* AlGa₂Se₃ (space group P-1, no. 2): PET-OMat-S+D3(BJ) (machine-learned potential) conventional cell volume 295.4 Å³, number of atoms in the cell 12
* Ag2HfP2 (space group P-3m1): PBEsol unit cell volume 88.24 Å³, number of atoms in the cell 5
* Cr₃MnGaAl (space group P4mm, no. 99): PBE unit cell volume 74.29 Å³, number of atoms in the cell 6
* MnFeAs (space group P-62m, no. 189): PBE cell volume V 117.1 Å³, number of atoms in the cell 9
* gallium monophosphide: PBEsol volume of the unit cell 165.0 Å³, number of formula units Z 4, volume per atom 20.63 Å³
* Mn₂Ti₄O₉F₂ (space group C2/m, no. 12): PBE+U volume of the conventional unit cell 424.3 Å³, number of formula units Z 2
* GdMnTiSn₂ (space group I-4m2, no. 119): PBEsol (remark: not the ground state; doubtful) volume of the unit cell 212.1 Å³, number of formula units Z 2, volume per atom 21.21 Å³
* Rb₃Pt₄Tl₄ (space group I-43m, no. 217): PBEsol volume of the unit cell (Z = 2) 598.6 Å³, volume per atom 27.21 Å³
* Ag₄Pd₂InSb (space group Immm, no. 71): r2SCAN cell volume 289.2 Å³, number of formula units Z 2, volume per atom 18.07 Å³
* Heusler ZrPd₂Al (space group Fm-3m, no. 225): r2SCAN volume of the conventional unit cell (16 atoms) 265.0 Å³
* rock-salt YBi (space group Fm-3m): RPBE volume of the unit cell (Z = 4) 260.4 Å³
* RbAgZn₂Cl₆ (space group C2/c, no. 15): r2SCAN+rVV10 unit cell volume (40 atoms) 1118 Å³